Q: What does Boltzmann equation in r2SCAN+U give for K2NpO4 (I4/mmm, no. 139) (temperature: 300)?
A: The mean width of the phonons, as a share of their frequency, in r2SCAN+U at 300 K is 9.1 %.